cubic La₃Rh₄Sn₄ in #217 by r2SCAN → states at Fermi level with spin-orbit coupling 0.45 per eV per atom
KLa2CuS4 in Cmcm by r2SCAN+rVV10 → energy above hull 12 meV/atom, cohesive energy 5.18 eV/atom, density 4.14 g/cm³
rhombohedral Na₃Tl₃CaCl₈ in #166 by r2SCAN+rVV10 shifted to the HSE06 gap → refractive index at 589 nm (across c) 1.83, refractive index at 589 nm (along c) 1.89
2D heterostructure In2Se3-oct/platinum ditelluride by r2SCAN+rVV10 with HSE06 band edges (remark: unreliable, as it has next to no gap; this method failed a lab check: barrier for holes) → hole barrier from the lower sheet into the upper 1.957 eV